Compound & Symmetry & Theory & Result \\
\hline
C6H6ClO2PSn & P-1, #2 & r²SCAN+rVV10 & computed least direct gap 3.94 eV; computed band gap with spin-orbit coupling 3.85 eV \\
SnSiTe3 & C2/m & HSE06 & computed least direct gap 0.65 eV; computed band gap with spin-orbit coupling 0.24 eV; computed least direct gap with spin-orbit coupling 0.60 eV \\
Ag2 Cs1 Sc3 Te6 & C2/m, #12 & HSE06 & computed least direct gap 1.31 eV; computed band gap with spin-orbit coupling 0.73 eV; computed least direct gap with spin-orbit coupling 1.17 eV \\
Br4 Ga1 In1 Na2 & P2/m, #10 & r²SCAN+rVV10 & computed least direct gap 2.77 eV \\